First-principles data

a-Ta0.9Ge0.1O2.45 on a GaN substrate was studied in r2SCAN with hybrid band edges (remark: a learned potential made the glass), where its valence band offset (barrier for holes) equals 1.337 eV. Within r2SCAN+rVV10 with HSE06 band edges, triclinic HfZrO4 (101) [baddeleyite (-101)] with a Pd2Si (10-10) overlayer (remark: this method failed a lab check: a barrier's change between two metals on one substrate) is found to have an E_F − E_v at the interface of 3.84 eV. Within r2SCAN with HSE06 band edges, crystalline MoZrC2 on amorphous HfO2 with 2 O/nm² between them (remark: a learned potential made the glass; doubtful) is found to have an E_F − E_v at the interface of 4.006 eV. the largely disordered Cd3Pt/a-HfO2 interface, with 4.5 interfacial O atoms per nm² was studied in r2SCAN with HSE06 band edges (remark: a learned potential made the glass; doubtful), where its E_F − E_v at the interface equals 3.166 eV. Within r2SCAN with HSE06 band edges, Ru3La on amorphous Al2O3 (remark: a learned potential made the glass; doubtful) is found to have an E_F − E_v at the interface of 4.841 eV. Within r2SCAN with HSE06 band edges, the largely disordered LuPd/a-HfO2 interface, with 4.5 interfacial O atoms per nm² (remark: a learned potential made the glass; doubtful) is found to have an E_F − E_v at the interface of 4.485 eV. Within r2SCAN with HSE06 band edges, the crystalline ScVN2/a-HfO2 interface (remark: a learned potential made the glass; doubtful) is found to have an E_F − E_v at the interface of 4.29 eV. Within r2SCAN with HSE06 band edges, the Sr3Be/a-Al2O3 interface (remark: a learned potential made the glass; doubtful) is found to have an E_F − E_v at the interface of 5.169 eV. Within r2SCAN with HSE06 band edges, the largely disordered Al3Pt/a-HfO2 interface, with 4.5 interfacial O atoms per nm² (remark: a learned potential made the glass; doubtful) is found to have an E_F − E_v at the interface of 4.491 eV. the TaN/a-Al2O3 interface was studied in r2SCAN with HSE06 band edges (remark: a learned potential made the glass; doubtful), where its E_F − E_v at the interface equals 4.62 eV. TiS2/ML BiOI was studied in r2SCAN+rVV10 with HSE06 band edges (remark: this method failed a lab check: a barrier's change between two contacts, against spectra), where its E_F − E_v at the interface equals 1.03 eV. Zn3Hf on amorphous SiO2 was studied in r2SCAN with HSE06 band edges (remark: a learned potential made the glass; doubtful), where its E_F − E_v at the interface equals 5.35 eV. Within r2SCAN with hybrid band edges, a-Hf0.5Si0.5O1.22N0.52 on a GaN substrate (remark: a learned potential made the glass) is found to have a valence band offset (barrier for holes) of 0.135 eV. Within r2SCAN with HSE06 band edges, the Hf3Ti/a-HfO2 interface (remark: a learned potential made the glass; doubtful) is found to have an E_F − E_v at the interface of 4.25 eV. Within r2SCAN with hybrid band edges, a-Al0.8Lu0.2O1.5 on a 4H-SiC substrate (remark: a learned potential made the glass) is found to have a valence band offset (barrier for holes) of 2.686 eV. Within r2SCAN with HSE06 band edges, the crystalline YZrN2/a-HfO2 interface, with 2 interfacial O atoms per nm² (remark: a learned potential made the glass; doubtful) is found to have an E_F − E_v at the interface of 4.268 eV. Within r2SCAN with hybrid band edges, a-Nb0.6Si0.4O2.3 on a GaN substrate (remark: a learned potential made the glass) is found to have a valence band offset (barrier for holes) of 1.91 eV. Within r2SCAN with hybrid band edges, a-Si0.5Ti0.5O1.71N0.19 on a 4H-SiC substrate (remark: a learned potential made the glass) is found to have a valence band offset (barrier for holes) of 1.768 eV. Within r2SCAN with HSE06 band edges, the crystalline ZrAlC2/a-HfO2 interface (remark: a learned potential made the glass; doubtful) is found to have an E_F − E_v at the interface of 4.436 eV. Within r2SCAN with hybrid band edges, a-Ta0.8Si0.2O2.06N0.23 on a 4H-SiC substrate (remark: a learned potential made the glass) is found to have a valence band offset (barrier for holes) of 1.86 eV. a-Si0.7Y0.3O1.13N0.48 on a GaN substrate was studied in r2SCAN with hybrid band edges (remark: a learned potential made the glass), where its valence band offset (barrier for holes) equals 0.261 eV. Within r2SCAN+rVV10 with HSE06 band edges, PbSe (110) with an Ir3Ge7 (110) overlayer (remark: this method failed a lab check: a barrier's change between two metals on one substrate) is found to have an E_F − E_v at the interface of 0.23 eV. Within r2SCAN with HSE06 band edges, largely disordered AlSc on amorphous ZrO2 with 4.5 O/nm² between them (remark: a learned potential made the glass; doubtful) is found to have an E_F − E_v at the interface of 4.387 eV. crystalline WN on amorphous ZrO2 with 7 O/nm² between them was studied in r2SCAN with HSE06 band edges (remark: a learned potential made the glass; doubtful), where its E_F − E_v at the interface equals 2.943 eV.